1. CdCu2SiTe2S2 (Fmm2, no. 42): HSE unit cell volume 756.5 Å³, number of formula units Z 4
2. Hg2CdSeTe2 (C2, no. 5): PET-OMAD-S (machine-learned potential) unit cell volume (12 atoms) 344.9 Å³, volume per atom 28.74 Å³
3. Cu2ZnCdV2O8 (C2/m): GGA-PBEsol unit cell volume 322.7 Å³, number of formula units Z 2
4. Al2SeS (P-6m2): LDA unit cell volume 179.3 Å³, number of atoms in the cell 8, volume per atom 22.42 Å³
5. Al4CuAg2 (R3m, no. 160): EAM (force field) (remark: doubtful: it relaxed to a cell whose proportions differ from the given one's by over 8%) unit cell volume (hexagonal axes) 337.2 Å³, number of atoms in the cell 21
6. MoAs (P4/nmm): LDA unit cell volume (Z = 2) 60.02 Å³
7. GaCs3O3 (P21/c, no. 14): r²SCAN unit cell volume 663.3 Å³, number of formula units Z 4, volume per atom 23.69 Å³
8. Li6TeO6 (lithium orthotellurate) (R-3, no. 148): r²SCAN unit cell volume (hexagonal axes) 375.2 Å³, number of atoms in the cell 39
9. BiZr2N (P63/mmc, no. 194): r2SCAN+rVV10 unit cell volume (8 atoms) 144.5 Å³
10. cubic perovskite SRO: GGA-PBE (remark: not the ground state) unit cell volume (Z = 1) 62.76 Å³
11. ScMgKH6 (P-6m2, no. 187): GGA-PBEsol unit cell volume 87.77 Å³, number of formula units Z 1
12. Pb3SnSe2Te2 (C2/m, no. 12): GGA-PBEsol unit cell volume 483.9 Å³, number of formula units Z 2, volume per atom 30.25 Å³